First-principles data

We ran r2SCAN+rVV10 on Cu(110) [Fm3̄m] deposited on ZnSnF₆(011̄2) [R3̄] (remark: this method failed a lab check: work of separation) and found that its interface separation energy is 0.498 J/m2. We ran r2SCAN on the (102) face of tetragonal BaMnPF [P4/nmm] (outermost layer MnF, subsurface Ba, from the bulk band edges) and found that its surface ionization potential is 3.20 eV. When WSeBr2I2 [P1] is calculated with r2SCAN+rVV10, the calculated VBM–CBM gap is 0.90 eV. When monoclinic Fe₂CrBr₈ [Cm] is calculated with r2SCAN+U+rVV10, the electron effective mass along b is 36 mₑ and the me* along c is 48 mₑ. When hexagonal ZnWN₂ [P6₃/mmc] is calculated with HSE06, the calculated Eg (direct) is 2.39 eV. We ran r2SCAN with HSE06 band edges on Lu_{Na} in orthorhombic Na₂LuMoO₄(PO₄) [Ibca] (remark: further charges may be stable) and found that its number of unpaired electrons in the +2 charge state is 0.00, its number of unpaired electrons in the +1 charge state is 1 and its number of unpaired electrons in the 0 charge state is 2. When Cᵢ⁰ in ilmenite cadmium metastannate [R3̄] (40-atom supercell, elemental reference states) is calculated with r2SCAN (remark: doubtful), the defect formation enthalpy ΔHf is 5.39 eV. When PdCu₃(110) [Pm3̄m]/Ca₂SiO₄(010) [Pnma] is calculated with r2SCAN+rVV10 with HSE06 band edges (remark: this method failed a lab check: a barrier's change between two metals on one substrate), the barrier height ΦBn is 2.07 eV and the barrier height ΦBp is 3.86 eV.